La2Cu4AsP3 in P-4m2 was studied in r2SCAN meta-GGA, where its number of 5d electrons per lanthanum atom in filled states equals 2.2, its number of 4f electrons per lanthanum atom in filled states equals 0.3, its EF-referenced center of mass of the occupied La 4f partial DOS equals -2.33 eV, its number of 3d electrons per copper atom in filled states equals 9.7, its EF-referenced center of mass of the occupied Cu 3d partial DOS equals -3.93 eV and its number of 4s electrons per arsenic atom in filled states equals 1.6.
cubic KCl(100)/cubic CaTe(100) was studied in r2SCAN+rVV10 with HSE06 band edges, where its Ev(KCl) - Ev(CaTe) equals -4.30 eV and its Ec(KCl) - Ec(CaTe) equals 0.266 eV.
Sc3ZrN4 in Pm-3m was studied in r2SCAN meta-GGA, where its shear modulus G equals 177 GPa and its Young's modulus of elasticity equals 423 GPa.
Within r2SCAN meta-GGA, CeAg2S3 in Cmmm is found to have a band center ε_3p − E_VBM of occupied S states of -3.30 eV.